DFT results

| crystal | functional | remark | vibrational entropy S_vib at 300 K [k_B per atom] | ZPVE [meV/atom] |
|---|---|---|---|---|
| amorphous In49Sn37Si14 oxide | r2SCAN+rVV10 | a learned potential made the glass | 2.42 | 70.3 |